{"compound": "Hf2FePtBi2", "space_group": "I-42d", "method": "r2SCAN shifted to the HSE06 gap with spin–orbit coupling", "calculated absorption threshold measured from the band-gap energy [eV]": 0.17, "direct optical absorption onset E_onset at 10 μm⁻¹ [eV]": 1.74, "absorption coefficient at 589 nm from direct transitions [per μm]": 41, "theoretical maximum power conversion efficiency of a 0.5 μm thick solar cell from direct absorption [%]": 20.6}